Calculated properties

crystal & symmetry & functional & remark & result \\
\hline
bcc Fe & Im-3m & GGA-PBE & - & unit-cell volume 22.70 Å³; number of atoms in the cell 2; volume per atom 11.35 Å³ \\
LaPt2Au2 & No. 71 & GGA-PBEsol & - & cell volume 198.2 Å³; number of formula units Z 2 \\
B1 magnesium selenide & - & GGA-PBEsol & - & unit cell volume (8 atoms) 161.7 Å³; volume per atom 20.21 Å³ \\
Ti2SnO & P63/mmc & AM05 & - & cell volume V 114.1 Å³; number of atoms in the cell 8 \\
CaHfGe2 & P21/m & r²SCAN & - & cell volume V (80 atoms) 1724 Å³ \\
Pd6AuCu & No. 123 & r²SCAN+SOC & - & cell volume V (8 atoms) 118.5 Å³ \\
BaP & No. 187 & PET-MAD-S 1.6 (machine-learned potential) & - & cell volume V 132.3 Å³; number of atoms in the cell 4 \\
LaPt4Al2 & No. 139 & MACE-MPA-0 (machine-learned potential) & - & volume of the unit cell (Z = 2) 249.4 Å³ \\
ordered Hf0.2Zr0.8N & No. 12 & GGA-PBEsol & - & cell volume (20 atoms) 234.3 Å³ \\
CdBeSeTe & No. 160 & PBE0 & - & unit-cell volume (hexagonal axes, 12 atoms) 306.6 Å³ \\
LaCu2Zn4 & I4/mmm & r²SCAN & - & unit cell volume (Z = 2) 225.8 Å³ \\
Ba2CaMoO6 & No. 12 & GGA-PBEsol & - & unit cell volume (20 atoms) 291.1 Å³ \\
Hg2IrCu3 & No. 166 & DFT-LDA & - & cell volume V (hexagonal axes) 263.2 Å³; number of atoms in the cell 18 \\
BiSbSeTe2 & No. 10 & PET-OMat-S+D3(BJ) (machine-learned potential) & - & unit cell volume 307.2 Å³; number of formula units Z 2 \\
Cs3Ta8Te4Se6S6 & No. 187 & r²SCAN & - & unit cell volume (Z = 1) 772.2 Å³; volume per atom 28.60 Å³ \\
Y2ScPt3Si4 & No. 115 & r²SCAN & - & cell volume (Z = 1) 180.3 Å³ \\
BaAgSeF & No. 129 & HSE06+D3 & - & cell volume V 170.6 Å³; number of formula units Z 2 \\
LiTlSSe & No. 24 & GGA-PBEsol & - & unit cell volume (Z = 4) 398.1 Å³ \\
ScNiIrGa4 & No. 123 & r²SCAN & - & volume of the conventional unit cell 105.8 Å³; number of formula units Z 1 \\
Ti2Ni2Zn3 & No. 166 & MACE-MPA-0 (machine-learned potential) & - & volume of the conventional unit cell (hexagonal axes) 298.5 Å³; number of formula units Z 3; volume per atom 14.22 Å³ \\
Ca3Fe2Pd2As4 & C2/m & r²SCAN & - & volume of the unit cell 854.9 Å³; number of formula units Z 4 \\
Hf2VAl & No. 123 & r²SCAN & - & volume of the conventional unit cell 74.01 Å³; number of formula units Z 1 \\
ethanedinitrile & No. 61 & r²SCAN+rVV10 & - & cell volume (Z = 4) 255.2 Å³ \\
SiGeO4 & No. 115 & DFT-LDA & doubtful: it relaxed to a cell whose proportions differ from the given one's by over 8% & unit cell volume 61.17 Å³; number of formula units Z 1 \\
V2MoAl & No. 40 & GGA-PBEsol & - & volume of the conventional unit cell (16 atoms) 222.5 Å³ \\
La3Ni2B14 & No. 139 & r²SCAN & - & unit cell volume (38 atoms) 408.5 Å³ \\
TaMo3Au2 & Amm2 & HISS & - & unit cell volume 194.5 Å³; number of atoms in the cell 12 \\
Sc27GeN24 & No. 99 & r²SCAN & - & unit-cell volume (Z = 1) 633.9 Å³ \\
Sn3ZnO4 & No. 25 & DFT-LDA & - & unit cell volume (8 atoms) 133.4 Å³ \\
zinc metasilicate & No. 155 & GGA-PBE & - & cell volume V (hexagonal axes) 274.2 Å³; number of atoms in the cell 30 \\
YSc2AlN4 & R-3m & HSE & - & unit cell volume (hexagonal axes, Z = 3) 271.4 Å³ \\
Sc3In5 & No. 65 & r²SCAN & - & unit cell volume (Z = 2) 360.0 Å³ \\